DFT results

[r²SCAN] KCu3Se2 (C2/m, monoclinic): C11 = 92.8 GPa, C12 = 20.8 GPa, C13 = 28.4 GPa, C22 = 92.9 GPa, C23 = 27.4 GPa, C33 = 58.5 GPa
[r²SCAN] Sr2NiCuSn4 (Amm2, orthorhombic): mean Sr Bader volume = 20.0 Å^3, mean Ni Bader volume = 18.1 Å^3, mean Cu Bader volume = 18.8 Å^3, mean Sn Bader volume = 30.5 Å^3
[r²SCAN] Rh5GaB2 (Immm, orthorhombic) (remark: metallic, and in good metals electrons carry most of the heat): bulk/shear modulus ratio = 2.90, longitudinal elastic wave velocity (v_l) = 5.77 km s⁻¹, transverse sound velocity = 2.81 km s⁻¹, average sound velocity = 3.15 km s⁻¹, Debye characteristic temperature = 408 K, κ_L,min = 1.2 W m⁻¹ K⁻¹
[r²SCAN] BaZr2F10 (C2/c), (11-2) surface, ending in F (out of 3 F) over 2 F, 2 F (out of 3 F) and F: energy of occupied surface states above the valence band maximum = 0.67 eV, tensile surface stress τ averaged over in-plane directions = 0.8 N/m